Simulation summary

crystal; space group; functional; result
hexagonal Mg2Ni; -; GGA-PBEsol; "volume of the conventional unit cell (18 atoms) 299.2 Å³; volume per atom 16.62 Å³"
ZrTiGe2Si2; C2, no. 5; PET-OMAD-S (machine-learned potential); "unit cell volume (12 atoms) 190.4 Å³; volume per atom 15.87 Å³"
AlN; Fm-3m, no. 225; DFT-LDA; "unit-cell volume 64.72 Å³; number of formula units Z 4"
EuNi2Sb2; I4/mmm; r²SCAN; volume of the unit cell (10 atoms) 205.3 Å³
alpha-PbO2-type GeO2; Pbcn, no. 60; rigid-ion Morse (force field); "unit-cell volume 112.2 Å³; number of atoms in the cell 12"
Ca2ZnSi2O7; P-42_1m, no. 113; revPBE; "unit-cell volume 324.5 Å³; number of formula units Z 2"
MgNi11; C2/m, no. 12; r²SCAN; "unit cell volume (24 atoms) 260.9 Å³; volume per atom 10.87 Å³"
Rh6CuIn5; Cmmm, no. 65; r²SCAN; unit cell volume (24 atoms) 379.7 Å³
V4FeMo3; Fmmm; SevenNet-0 (machine-learned potential); volume of the unit cell (Z = 4) 454.0 Å³
CrSi; Pm-3m, no. 221; r²SCAN; "unit cell volume (Z = 1) 24.04 Å³; volume per atom 12.02 Å³"
AgCuAl; I4mm; GGA-PBEsol; "cell volume 84.50 Å³; number of formula units Z 2"
Pd6MnNiS8; P2/m, no. 10; r²SCAN; "unit cell volume 275.3 Å³; number of formula units Z 1; volume per atom 17.20 Å³"